crystal, space group, theory, mean separation ⟨d⟩ between iron and its 12 closest neighbors [Å]
Mn3FeNi2Ge2, Fmmm, r²SCAN, 2.593